DFT results

r²SCAN gives yttrium orthoborate (space group Pnma, orthorhombic) a unit cell volume of 213.8 Å³, a number of formula units Z of 4 and a volume per atom of 10.69 Å³.

PET-OMat-S (machine-learned potential) predicts that TiSi4C5 (space group Cm, monoclinic) has a cell volume V (Z = 2) of 224.9 Å³ and a volume per atom of 11.25 Å³.

r²SCAN gives ZrTiMoPt (space group F-43m) a cell volume V (16 atoms) of 269.3 Å³ and a volume per atom of 16.83 Å³.

PET-OMAD-S+D3(BJ) (machine-learned potential) predicts that zinc-blende cadmium monosulfide has a volume of the conventional unit cell of 192.3 Å³ and a number of atoms in the cell of 8.

MACE-MPA-0 (machine-learned potential) predicts that ReCrV8 (space group C2/m, monoclinic) has a cell volume (20 atoms) of 267.3 Å³.

LDA predicts that InCuAgHf (space group F-43m, cubic) has a unit cell volume of 267.1 Å³, a number of formula units Z of 4 and a volume per atom of 16.70 Å³.

r2SCAN+U predicts that V2(PO4)3 (space group R-3) has a unit cell volume (hexagonal axes) of 1294 Å³, a number of formula units Z of 6 and a volume per atom of 12.69 Å³.

r²SCAN predicts that ReHfSi (space group P-62m, hexagonal) has a volume of the conventional unit cell (Z = 3) of 140.8 Å³.

MACE-MPA-0 (machine-learned potential) predicts that Zn2CdMgO4 (space group Amm2, orthorhombic) has a unit-cell volume of 225.1 Å³, a number of formula units Z of 2 and a volume per atom of 14.07 Å³.

PET-MAD-S 1.6 (machine-learned potential) predicts that Bi2SnZn (space group R3m, rhombohedral) has a volume of the conventional unit cell (hexagonal axes) of 416.0 Å³ and a number of atoms in the cell of 12.

Stillinger-Weber (force field) gives Hg4Zn2Se5Te (space group P3m1, trigonal) a volume of the conventional unit cell of 323.9 Å³ and a number of formula units Z of 1.

PBE+SOC gives Sn2GeSi (space group P3m1, trigonal) a unit-cell volume of 235.3 Å³, a number of formula units Z of 2 and a volume per atom of 29.41 Å³.

r²SCAN predicts that Ni3Fe3MgP4 (space group P-6m2, hexagonal) has a volume of the conventional unit cell of 130.8 Å³ and a number of formula units Z of 1.

MACE-MPA-0 (machine-learned potential) gives CoCuEuP2 (space group I-4m2, tetragonal) a volume of the unit cell (10 atoms) of 153.8 Å³ and a volume per atom of 15.38 Å³.

HSE06 predicts that SnCd2HgS4 (space group I-4) has a unit cell volume of 442.3 Å³ and a number of formula units Z of 2.

HSE06 predicts that VNbIn2O8 (space group I-4, tetragonal) has a unit cell volume of 269.5 Å³, a number of atoms in the cell of 24 and a volume per atom of 11.23 Å³.